Calculated properties

* Sr4SbNbO8 [C2/m]: DFT (PBE) conventional cell volume 451.9 Å³, number of formula units Z 2
* MnZn2O3 [Cm]: rigid-ion Morse (force field) unit cell volume (12 atoms) 148.2 Å³
* rock-salt TiN [Fm-3m]: DFT (r2SCAN) conventional cell volume (8 atoms) 76.28 Å³
* V2CoGa [Immm]: DFT (PBEsol) cell volume (8 atoms) 98.06 Å³
* Na2Ba6Pd [Fm-3m]: optB86b-vdW unit cell volume 1870 Å³, number of atoms in the cell 36
* GeSi2C2Sn [Cm]: DFT (PBE) volume of the conventional unit cell 186.1 Å³, number of formula units Z 2
* gold [Im-3m]: DFT (PBEsol) volume of the unit cell 34.02 Å³, number of atoms in the cell 2
* TlYBr4 [C2/m]: r2SCAN+rVV10 volume of the conventional unit cell 416.8 Å³, number of atoms in the cell 12
* AgBiSbS4 [Imma]: r2SCAN+rVV10 cell volume V 690.2 Å³, number of atoms in the cell 28
* Bi2Mg8O11 [P-1]: hybrid DFT (HSE06) unit cell volume (42 atoms) 470.4 Å³
* Cd2Si2PAs3 [C2]: DFT (PBEsol) volume of the unit cell 367.3 Å³, number of formula units Z 2
* B-ditantalum pentoxide: DFT (PBEsol) cell volume V (28 atoms) 334.7 Å³, volume per atom 11.95 Å³
* B2 YRh: DFT (r2SCAN) unit cell volume (Z = 1) 39.90 Å³, volume per atom 19.95 Å³
* yttrium diselenide [C2/m]: DFT (r2SCAN) unit cell volume (12 atoms) 319.2 Å³
* YZnIn [C2/m]: DFT (r2SCAN) unit cell volume 270.7 Å³, number of atoms in the cell 12
* GaAlPBi [Pm]: PET-OMat-S (machine-learned potential) volume of the conventional unit cell 214.4 Å³, number of atoms in the cell 8, volume per atom 26.79 Å³
* Fe6RuPd [P4mm]: DFT (r2SCAN) cell volume V 99.60 Å³, number of formula units Z 1
* Ca2Ir2ZnSi [P4mm]: DFT (PBEsol) cell volume V (Z = 1) 120.6 Å³
* LuInB2O6 [R-3]: MACE-MPA-0 (machine-learned potential) unit-cell volume (hexagonal axes) 333.0 Å³, number of atoms in the cell 30, volume per atom 11.10 Å³
* CuBiO2 [Immm]: DFT (r2SCAN) unit cell volume 264.4 Å³, number of atoms in the cell 16
* PbSi2Ge3 [C222_1]: MACE-MPA-0 (machine-learned potential) conventional cell volume (24 atoms) 589.7 Å³
* Ba2Sr2NiFeMo2O12 [Pmmm]: r2SCAN+U volume of the conventional unit cell (20 atoms) 256.8 Å³
* Si3GeN4O2 [P1]: r2SCAN+D3(BJ)-ATM unit cell volume 115.9 Å³, number of formula units Z 1
* LiAg4Br5 [I4/m]: r2SCAN+D3(BJ)-ATM volume of the conventional unit cell 465.5 Å³, number of formula units Z 2, volume per atom 23.28 Å³